Calculated properties

rhombohedral Ag2TaNbO6 (R3) by DFT-r2SCAN → heat of formation -2.15 eV/atom
TiSnS4 (I-4) by HSE03 → calculated band gap 1.73 eV
B2AsSb (R3m) by DFT (LDA) → average electron effective mass 0.29 mₑ
tetragonal YBeC4 (I41/amd) by DFT-r2SCAN → volumetric mass density 3.62 g/cc, atomization energy per atom 6.43 eV/atom, N(E_F) 0.137 per eV per atom
monoclinic Rb2TlLu3O6 (C2/m) by DFT-r2SCAN → calculated band gap 2.94 eV
orthorhombic KCu2NbS4 (Ama2) by r2SCAN+rVV10, averaged at 300 K → direction-averaged hole mass 1.55 mₑ
tetragonal Sc2Zr4TiIr3 (P4/mbm) by DFT-r2SCAN → volumetric mass density 8.79 g/cc, atomization energy per atom 6.35 eV/atom, N(E_F) 0.769 per eV per atom
hexagonal Th3Ni2CuIn3 (P-62m) by DFT-r2SCAN → net magnetization 0.00 Bohr magnetons per atom